compound	space group	method	result
rhombohedral Sc₄Ag₃Ga	R3̄m	r2SCAN	energy above the convex hull 12 meV/atom; cohesion energy 3.82 eV/atom; electronic DOS g(EF) 0.71 per eV per atom; unenhanced Sommerfeld coefficient γ 13.44 mJ/(mol K²); mass density 6.05 g/cm^3
Pd2PtSb4	C2/m	r2SCAN	energy above the convex hull 84 meV/atom; cohesion energy 3.83 eV/atom; electronic DOS g(EF) 0.35 per eV per atom; unenhanced Sommerfeld coefficient γ 5.81 mJ/(mol K²); mass density 9.58 g/cm^3; heat of formation with spin-orbit effects included -0.375 eV/atom
ThPtH	P21/m	r2SCAN	energy above the convex hull 0.0 meV/atom; cohesion energy 5.65 eV/atom; electronic DOS g(EF) 0.41 per eV per atom; unenhanced Sommerfeld coefficient γ 2.88 mJ/(mol K²); mass density 13.66 g/cm^3; heat of formation with spin-orbit effects included -0.986 eV/atom
Pd4As3Se5	R3	r2SCAN	energy above the convex hull 15 meV/atom; cohesion energy 3.49 eV/atom; electronic DOS g(EF) 0.44 per eV per atom; unenhanced Sommerfeld coefficient γ 12.4 mJ/(mol K²); mass density 7.40 g/cm^3
rhombohedral Li(O₂)₄	R3̄m	r2SCAN+rVV10	energy above the convex hull 44 meV/atom; cohesion energy 3.07 eV/atom; electronic DOS g(EF) 0.03 per eV per atom; unenhanced Sommerfeld coefficient γ 0.54 mJ/(mol K²); mass density 2.15 g/cm^3
orthorhombic Pd₃CuGe₂	Ibam	r2SCAN	energy above the convex hull 83 meV/atom; cohesion energy 4.31 eV/atom; electronic DOS g(EF) 0.49 per eV per atom; unenhanced Sommerfeld coefficient γ 7.02 mJ/(mol K²); mass density 9.79 g/cm^3
monoclinic V₅Mo	C2/m	r2SCAN	energy above the convex hull 3 meV/atom; cohesion energy 4.89 eV/atom; electronic DOS g(EF) 1.11 per eV per atom; unenhanced Sommerfeld coefficient γ 15.72 mJ/(mol K²); mass density 7.04 g/cm^3
orthorhombic YCo₂B₆	Immm	r2SCAN	energy above the convex hull 40 meV/atom; cohesion energy 6.09 eV/atom; electronic DOS g(EF) 0.26 per eV per atom; unenhanced Sommerfeld coefficient γ 5.49 mJ/(mol K²); mass density 5.72 g/cm^3